## SrCaTe6 [P-4]
PET-OMat-S (machine-learned potential) results
volume of the unit cell: 257.3 Å³
number of atoms in the cell: 8
volume per atom: 32.17 Å³

## Cu3Ir [Cmmm]
PBEsol results
volume of the unit cell (8 atoms): 99.89 Å³

## MoNbS4 [Cm]
PBE+D3(BJ) results
volume of the unit cell: 211.5 Å³
number of formula units Z: 2

## copper aluminum oxide [I-42d]
PBEsol results
volume of the unit cell: 173.7 Å³
number of formula units Z: 4

## Cu2YLa [Fm-3m]
PBEsol results
volume of the unit cell: 347.8 Å³
number of atoms in the cell: 16

## RuTi2B2 [P4/mbm]
r2SCAN results
volume of the unit cell: 108.8 Å³
number of atoms in the cell: 10

## Li4CuNBr2 [Immm]
SCAN+rVV10 results
volume of the unit cell: 267.9 Å³
number of formula units Z: 2

## C18H20O2 [P-1]
r2SCAN+rVV10 results
volume of the unit cell: 671.2 Å³
number of formula units Z: 2
volume per atom: 8.390 Å³

## Na2H2BiI [Pm]
PBE results
volume of the unit cell: 150.4 Å³
number of atoms in the cell: 6

## Al3BP4 [Amm2]
SCAN+rVV10 results
volume of the unit cell (Z = 2): 289.2 Å³

## AlGaSTeSe [P1]
PBEsol results
volume of the unit cell (Z = 2): 258.8 Å³
volume per atom: 25.88 Å³

## AgScSe2 [R-3m]
MACE-MPA-0 (machine-learned potential) results
volume of the unit cell (hexagonal axes): 271.1 Å³
number of atoms in the cell: 12

## zircon-type scandium phosphate [I41/amd]
r2SCAN+rVV10 results
volume of the unit cell (24 atoms): 249.6 Å³

## NiLa2Ba [R3m]
BEEF-vdW results
volume of the unit cell (hexagonal axes, 12 atoms): 459.1 Å³
volume per atom: 38.26 Å³

## RbVBr3 [P63/mmc]
r2SCAN results
volume of the unit cell: 310.4 Å³
number of formula units Z: 2

## PdNi3TiSc3 [C2/c]
PBEsol results
volume of the unit cell (Z = 4): 489.9 Å³

## FeAsO3 [R-3]
r2SCAN+U results
volume of the unit cell (hexagonal axes, 30 atoms): 426.3 Å³

## InNiAg2Au [R3m]
SevenNet-l3i5 (machine-learned potential) results
volume of the unit cell (hexagonal axes): 265.2 Å³
number of atoms in the cell: 15

## InScSe3 [R3m]
r2SCAN+rVV10 results
volume of the unit cell (hexagonal axes): 396.8 Å³
number of formula units Z: 3

## ordered Sn0.1Ge0.1Si0.8 [Cm]
PET-OMat-S (machine-learned potential) results
volume of the unit cell: 439.6 Å³
number of atoms in the cell: 20

## Rh4MnZr5 [P4/mmm]
r2SCAN+rVV10 results
volume of the unit cell (10 atoms): 171.5 Å³

## Sn2ZnSr2OS6 [P-421m]
LAK results
volume of the unit cell: 615.1 Å³
number of formula units Z: 2
volume per atom: 25.63 Å³

## PrOs2 [Fd-3m]
r2SCAN results
volume of the unit cell (Z = 8): 455.5 Å³

## ReRb3H6 [Fm-3m]
PBEsol results
volume of the unit cell (40 atoms): 678.8 Å³

## AcOH [F-43m]
r2SCAN results
volume of the unit cell: 205.4 Å³
number of formula units Z: 4
volume per atom: 17.12 Å³

## Ni2WV [P21/m]
r2SCAN results
volume of the unit cell: 992.0 Å³
number of formula units Z: 20

## Ag2Ti2VO10P [Pna21]
r2SCAN+rVV10 results
volume of the unit cell: 839.0 Å³
number of formula units Z: 4

## Zn2Hg3SeTe4 [R3m]
PBEsol results
volume of the unit cell (hexagonal axes): 920.2 Å³
number of formula units Z: 3

## CuAu4Ba2Ge3 [P-4m2]
r2SCAN results
volume of the unit cell (Z = 1): 222.5 Å³
volume per atom: 22.25 Å³

## V2W [Fd-3m]
PBEsol results
volume of the unit cell: 331.1 Å³
number of formula units Z: 8
volume per atom: 13.79 Å³

## AlGa2N3 [Cm]
MACE-MPA-0 (machine-learned potential) results
volume of the unit cell (24 atoms): 272.7 Å³

## FeLa2O2S2 [Pccm]
r2SCAN results
volume of the unit cell: 274.5 Å³
number of formula units Z: 2